With r2SCAN+U, we obtain for Li2VP2O7 (P-1, triclinic) an electron DOS effective mass of 0.56 m_e, an electron effective density of states (Nc) at 300 K of 1.1e+19 cm^-3, an energy separation to the next conduction band of the same spin of 0.34 eV, a DOS effective mass m*_DOS (holes) of 24 m_e, a valence band effective density of states N_v at 300 K of 3e+21 cm^-3 and a valence-band separation E_v1 − E_v2 within the VBM spin channel of 0.00 eV.
With GGA-PBEsol, we obtain for the (211) surface of Ti2RuRh (Fm-3m) a surface energy σ of 2.48 J m⁻².
Calculations on Ga2Ti2O7 (P2_1/c, monoclinic) with r²SCAN yield a theoretical density of 4.18 g cm⁻³, an energy above the lowest-energy combination of other phases of 97 meV/atom and a cohesive energy of 5.84 eV/atom.
With r²SCAN, we obtain for RhAu2Zn4 (I4/mmm, tetragonal) a Fermi-level DOS projected onto Rh 4d orbitals (per eV per Rh atom) of 0.56, a Fermi-level DOS projected onto Au 5d orbitals (per eV per Au atom) of 0.075 and a Fermi-level DOS projected onto Zn 3d orbitals (per eV per Zn atom) of 0.010.
Calculations on Ba6BiSe2At3 (C2/m) with r2SCAN+rVV10 yield a Se 4p PDOS per atom integrated over occupied states of 5.4, a selenium 4p band centre (filled states only, Fermi level at zero) of -3.90 eV, an At 6p PDOS per atom integrated over occupied states of 5.7 and an astatine 6p band centre (filled states only, Fermi level at zero) of -5.18 eV.
With GGA-PBEsol, we obtain for Ir2Bi2SeS (P21) an isotropic aggregate V_S of 2.445 km/s and a Debye temperature Θ_D from the average sound velocity of 298.3 K.
With r²SCAN, we obtain for CdZnO2 (100) (Pna2_1, orthorhombic) (top layer CdZnO, then O) an outward shift δz of outer Zn atoms with respect to mid-slab of -0.42 Å, an outward shift δz of outer Cd atoms with respect to mid-slab of -0.20 Å and an outward shift δz of outer O atoms with respect to mid-slab of -0.05 Å.
Calculations on BaCa2Bi2 (P-3m1, trigonal) with r2SCAN + spin-orbit coupling (remark: The undoped crystal's own electrons and holes change the coefficient by 10 μV/K or more up to 10¹⁸ per cm³ at 900 K, and the second set's often at heavier doping and lower temperature too. Those values hang on the gap, and on giving electrons and holes the same relaxation time. r2SCAN usually makes a gap too narrow. HSE06 gives these bands a gap of 1.18 eV) yield an intrinsic S at 600 K of -443 μV K⁻¹ and an intrinsic S at 900 K of -388 μV K⁻¹.